{"formula": "CrSBr", "sg": "Pmmn", "xc": "PBE+rVV10L+U", "total magnetic moment [μB per formula unit]": 3.0}
{"formula": "normal spinel Mg2TiO4", "xc": "r2SCAN+U+rVV10", "net magnetic moment [μB per formula unit]": 0.00}
{"formula": "CsTi9AlSn2Bi4", "sg": "P-6m2", "xc": "r2SCAN+rVV10", "remark": "the magnetic order is undecided", "net magnetic moment [μB/formula unit]": 0.26}
{"formula": "zinc-blende MgSe", "xc": "r2SCANh", "magnetic moment [μB per formula unit]": 0.00}